When SrZnOTe [P63mc] is calculated with HSE06+D3, the volume is 22 Å³/atom.
We ran PET-MAD-S 1.6+D3(BJ) (machine-learned potential) on InAlCl₆ [C2] (-0.5% biaxial strain in the (001) plane) and found that its volume is 24 Å³/atom.
When Fe₃Zn₄ [P6₃/m] is calculated with DFT-r2SCAN, the volume is 13 Å³/atom.
When Na2Ge2O5 [Ima2] is calculated with DFT-r2SCAN, the volume is 11 Å³/atom.
We ran PET-MAD-S 1.6 (machine-learned potential) on ScInO₃ [R3̄] and found that its volume is 12 Å³/atom.
We ran r2SCAN+rVV10 on Sr₂AgCl₆ [P2₁/c] and found that its volume is 25 Å³/atom.
When ZnSc₂GeN₄ [Pm] is calculated with optB86b-vdW, the volume is 13 Å³/atom.
When Fe2MoO6 [P2/c] is calculated with r2SCAN+U, the volume is 13 Å³/atom.
When LuScO4 [Cm] is calculated with SevenNet-0 (machine-learned potential), the volume is 12 Å³/atom.
When Sc₄Ru₅Sn [P4/mmm] is calculated with DFT-r2SCAN, the volume is 16 Å³/atom.
When Ba₅Sr₄Mg [P4/mmm] is calculated with DFT-r2SCAN, the volume is 58 Å³/atom.
We ran DFT-r2SCAN on Mg₃InHf₄Co₆ [Pm] and found that its volume is 16 Å³/atom.